First-principles data

r2SCAN+rVV10 run on CuₓAg₁₋ₓInTe₂ (x = 0.65) [I-42d, tetragonal], disordered solid solution finished: mixing energy = 3.9 meV/atom, mixing enthalpy interaction parameter = 0.069 eV per shared site, D_calc = 6.01 g/cc, departure of the cell volume from Vegard's law (positive if larger) = 0.0 %
r2SCAN run on (CoₓPd₁₋ₓ)₂MnAl (x = 0.75) [Fm-3m, cubic], disordered solid solution finished: mixing energy = -0.7 meV/atom, mixing enthalpy interaction parameter = -0.007 eV per shared site, spin magnetisation per atom = 1.17 μB per atom, D_calc = 7.57 g/cc, departure of the cell volume from Vegard's law (positive if larger) = 1.4 %
r2SCAN+rVV10 run on Cu₂HgSnTe₃S [I-42m, tetragonal], disordered solid solution finished: mixing energy = 22.1 meV/atom, mixing enthalpy interaction parameter = 0.236 eV per shared site, D_calc = 6.54 g/cc, departure of the cell volume from Vegard's law (positive if larger) = -0.1 %
r2SCAN run on ZnₓMg₁₋ₓGeAs₂ (x = 0.125) [I-42d, tetragonal], disordered solid solution finished: mixing energy = 3.8 meV/atom, mixing enthalpy interaction parameter = 0.139 eV per shared site, D_calc = 4.29 g/cc, departure of the cell volume from Vegard's law (positive if larger) = 0.1 %
r2SCAN+U run on CaVₓMn₁₋ₓO₃ (x = 0.25) [Pnma, orthorhombic], disordered solid solution finished: mixing energy = -5.0 meV/atom, mixing enthalpy interaction parameter = -0.132 eV per shared site, D_calc = 4.47 g/cc, departure of the cell volume from Vegard's law (positive if larger) = 1.3 %
r2SCAN run on AuₓPt₁₋ₓAl₂ (x = 0.476) [Fm-3m, cubic], disordered solid solution finished: mixing energy = -7.9 meV/atom, mixing enthalpy interaction parameter = -0.095 eV per shared site, D_calc = 7.85 g/cc, departure of the cell volume from Vegard's law (positive if larger) = 0.2 %
r2SCAN run on Cu₂CdSn₀.₀₈₃Ge₀.₉₁₇Se₄ [I-42m, tetragonal], disordered solid solution finished: mixing energy = 0.7 meV/atom, mixing enthalpy interaction parameter = 0.071 eV per shared site, D_calc = 5.65 g/cc, departure of the cell volume from Vegard's law (positive if larger) = 0.0 %
r2SCAN run on MnₓZr₁₋ₓPt₃ (x = 0.75) [Pm-3m, cubic], disordered solid solution finished: mixing energy = -3.1 meV/atom, mixing enthalpy interaction parameter = -0.066 eV per shared site, spin magnetisation per atom = 0.89 μB per atom, D_calc = 17.61 g/cc, departure of the cell volume from Vegard's law (positive if larger) = 0.3 %
r2SCAN run on Al1.5As0.5O3 [R-3c], random alloy (remark: The cell didn't keep the structure that is given, since its atoms moved up to 2.2 Å from their sites, so its values are those of a distorted form) finished: mixing energy = 172.3 meV/atom, mixing enthalpy interaction parameter = 2.297 eV per shared site, D_calc = 3.95 g/cc, departure of the cell volume from Vegard's law (positive if larger) = -1.5 %
r2SCAN run on YNbₓTa₁₋ₓO₄ (x = 0.5) [C2/c, monoclinic], disordered solid solution finished: mixing energy = 0.3 meV/atom, mixing enthalpy interaction parameter = 0.007 eV per shared site, D_calc = 6.53 g/cc, departure of the cell volume from Vegard's law (positive if larger) = 0.0 %
r2SCAN run on Nb₃Si₁.₅B₀.₅ [P4/mbm, tetragonal], disordered solid solution finished: mixing energy = 33.6 meV/atom, mixing enthalpy interaction parameter = 0.449 eV per shared site, D_calc = 7.17 g/cc, departure of the cell volume from Vegard's law (positive if larger) = 0.5 %
r2SCAN run on YₓZr₁₋ₓB₂ (x = 0.25) [P6/mmm, hexagonal], disordered solid solution finished: mixing energy = 8.7 meV/atom, mixing enthalpy interaction parameter = 0.139 eV per shared site, D_calc = 5.81 g/cc, departure of the cell volume from Vegard's law (positive if larger) = -0.3 %
r2SCAN+rVV10 run on Ge(Se₁₋ₓSₓ)₂ (x = 0.75) [Fdd2, orthorhombic], disordered solid solution finished: mixing energy = 2.8 meV/atom, mixing enthalpy interaction parameter = 0.022 eV per shared site, D_calc = 3.37 g/cc, departure of the cell volume from Vegard's law (positive if larger) = 0.0 %
r2SCAN run on BₓNi₁₋ₓAs (x = 0.633) [F-43m, cubic], disordered solid solution finished: mixing energy = 76.1 meV/atom, mixing enthalpy interaction parameter = 0.656 eV per shared site, spin magnetisation per atom = 0.02 μB per atom, D_calc = 5.81 g/cc, departure of the cell volume from Vegard's law (positive if larger) = -2.5 %
r2SCAN run on Au₁₋ₓPtₓ (x = 0.746) [Fm-3m, cubic], disordered solid solution finished: mixing energy = 45.7 meV/atom, mixing enthalpy interaction parameter = 0.241 eV per shared site, D_calc = 20.54 g/cc, departure of the cell volume from Vegard's law (positive if larger) = -0.2 %
r2SCAN run on YₓBi₁₋ₓVO₄ (x = 0.375) [I4₁/amd, tetragonal], disordered solid solution finished: mixing energy = 2.9 meV/atom, mixing enthalpy interaction parameter = 0.074 eV per shared site, D_calc = 5.54 g/cc, departure of the cell volume from Vegard's law (positive if larger) = 0.0 %
r2SCAN+rVV10 run on (BiₓSb₁₋ₓ)₂Te₃ (x = 0.7335) [R-3m, rhombohedral], disordered solid solution finished: mixing energy = 1.1 meV/atom, mixing enthalpy interaction parameter = 0.014 eV per shared site, D_calc = 7.27 g/cc, departure of the cell volume from Vegard's law (positive if larger) = 0.0 %
r2SCAN+rVV10 run on In0.369Ga0.631P [F-43m], random alloy finished: mixing energy = 20.8 meV/atom, mixing enthalpy interaction parameter = 0.179 eV per shared site, D_calc = 4.44 g/cc, departure of the cell volume from Vegard's law (positive if larger) = -0.1 %
r2SCAN+U run on Sr₂V₀.₁₂₅Sn₀.₈₇₅O₄ [I4/mmm, tetragonal], disordered solid solution finished: mixing energy = -0.3 meV/atom, mixing enthalpy interaction parameter = -0.018 eV per shared site, spin magnetisation per atom = 0.00 μB per atom, D_calc = 5.65 g/cc, departure of the cell volume from Vegard's law (positive if larger) = 0.2 %
r2SCAN+U run on CaV0.5Rh0.5O3 [Pnma], random alloy finished: mixing energy = -33.5 meV/atom, mixing enthalpy interaction parameter = -0.670 eV per shared site, spin magnetisation per atom = 0.00 μB per atom, D_calc = 4.96 g/cc, departure of the cell volume from Vegard's law (positive if larger) = 0.3 %
r2SCAN run on (CrₓNb₁₋ₓ)₂GaC (x = 0.75) [P6₃/mmc, hexagonal], disordered solid solution finished: mixing energy = 38.7 meV/atom, mixing enthalpy interaction parameter = 0.413 eV per shared site, D_calc = 6.82 g/cc, departure of the cell volume from Vegard's law (positive if larger) = 0.6 %
r2SCAN run on ZnTi0.75Ge0.25O3 [R-3], random alloy finished: mixing energy = 11.3 meV/atom, mixing enthalpy interaction parameter = 0.302 eV per shared site, D_calc = 5.46 g/cc, departure of the cell volume from Vegard's law (positive if larger) = 0.0 %
r2SCAN run on MnₓRh₁₋ₓSn₂ (x = 0.5) [I4/mcm, tetragonal], disordered solid solution finished: mixing energy = 10.4 meV/atom, mixing enthalpy interaction parameter = 0.125 eV per shared site, D_calc = 8.59 g/cc, departure of the cell volume from Vegard's law (positive if larger) = 0.0 %
r2SCAN run on ZnSe0.927O0.073 [F-43m], random alloy finished: mixing energy = 35.0 meV/atom, mixing enthalpy interaction parameter = 1.038 eV per shared site, D_calc = 5.34 g/cc, departure of the cell volume from Vegard's law (positive if larger) = -0.3 %